Simulation summary

K2TiNbO6 in Fm-3m / PBEsol / volume of the unit cell: 493.3 Å³ / number of atoms in the cell: 40 / volume per atom: 12.33 Å³
Ti₂PtAl₃ in P3m1 / EAM (force field) (remark: doubtful: it relaxed to a cell whose proportions differ from the given one's by over 8%) / volume of the unit cell: 98.77 Å³ / number of atoms in the cell: 6
2H-LiTaSe₂ / HSE06 / volume of the unit cell: 143.0 Å³ / number of formula units Z: 2
TaMoS₃Se in P3m1 / PBE+D3(BJ) / volume of the unit cell (Z = 1): 111.7 Å³
Sc2Fe2Ir4B in P4/mmm / r2SCAN / volume of the unit cell (Z = 1): 129.3 Å³
Sc₄GaC₂Sb in P6̄m2 / BEEF-vdW / volume of the unit cell: 142.5 Å³ / number of atoms in the cell: 8
Zr₂AuZn in P4/mmm / r²SCAN+SOC / volume of the unit cell: 75.79 Å³ / number of formula units Z: 1 / volume per atom: 18.95 Å³
Ca3PbSe4 in Pm-3m / r²SCAN+rVV10 / volume of the unit cell: 213.9 Å³ / number of formula units Z: 1 / volume per atom: 26.74 Å³
Ba₂CaH₆ in P3̄m1 / TM / volume of the unit cell: 140.9 Å³ / number of atoms in the cell: 9
Pb2ZrNbO6 in P4/mmm / PBEsol / volume of the unit cell: 137.0 Å³ / number of formula units Z: 1
BaZnGa₃ in I4̄m2 / HSE06 / volume of the unit cell: 223.4 Å³ / number of atoms in the cell: 10
SrAuAs in P6₃/mmc / PBEsol / volume of the unit cell: 144.4 Å³ / number of formula units Z: 2 / volume per atom: 24.07 Å³
CaZrPt in F-43m / r2SCAN / volume of the unit cell: 294.2 Å³ / number of atoms in the cell: 12 / volume per atom: 24.52 Å³
Ag2AlBZrO6 in R3m / SCAN / volume of the unit cell (hexagonal axes, Z = 3): 421.3 Å³
MoIr in P-3m1 / rSCAN / volume of the unit cell: 120.8 Å³ / number of formula units Z: 4
C14H4F6N4 in P-1 / optPBE-vdW / volume of the unit cell: 305.7 Å³ / number of formula units Z: 1 / volume per atom: 10.92 Å³